First-principles data

When CoGe (Pnma, no. 62) is calculated with the learned potential PET-OMATPES, at its own relaxed structure and not DFT's, the volume V after geometry optimisation with a machine-learned force field is 12.84 Å^3/atom, the MLIP formation energy (MLIP-relaxed structures) is -0.105 eV per atom and the MLIP energy above competing phases (MLIP-relaxed structures) is -52 meV per atom.